First-principles data

DFT (r2SCAN) predicts that tetragonal LaCeAg2O2Se2 (P4mm) has a ΔE_hull of 15 meV atom⁻¹, a cohesive energy of the solid of 5.24 eV atom⁻¹ and a ρ of 7.16 g/cm3.
DFT (r2SCAN) gives monoclinic Fr3AlGe2O7 (C2/c) a ΔE_hull of 0.0 meV atom⁻¹, a ρ of 5.91 g/cm3 and a formation energy E_f calculated with spin–orbit coupling (SOC) of -2.190 eV atom⁻¹.
DFT (r2SCAN) predicts that monoclinic K2Tm(CO3)(PO4) (P2_1/m) (remark: 4f levels left out) has a ΔE_hull of 46 meV atom⁻¹ and a ρ of 3.39 g/cm3.
r²SCAN+rVV10 gives monoclinic C4H9N3O2 (P2_1/c) a ΔE_hull of 106 meV atom⁻¹, a cohesive energy of the solid of 4.42 eV atom⁻¹ and a ρ of 1.43 g/cm3.
DFT (r2SCAN) predicts that TbY3S6 (P21/m) (remark: 4f levels left out) has a ΔE_hull of 8 meV atom⁻¹ and a ρ of 4.41 g/cm3.
r²SCAN+U predicts that rhombohedral MnIn2GeO6 (R3) has a ΔE_hull of 37 meV atom⁻¹ and a ρ of 6.54 g/cm3.
DFT (r2SCAN) gives monoclinic Al2Te4O11 (P2_1/c) a ΔE_hull of 0.0 meV atom⁻¹, a cohesive energy of the solid of 4.52 eV atom⁻¹, a ρ of 5.03 g/cm3 and a formation energy E_f calculated with spin–orbit coupling (SOC) of -1.715 eV atom⁻¹.
DFT (r2SCAN) gives orthorhombic NaSrAlF6 (Pna2_1) a ΔE_hull of 0.0 meV atom⁻¹, a cohesive energy of the solid of 5.14 eV atom⁻¹ and a ρ of 3.70 g/cm3.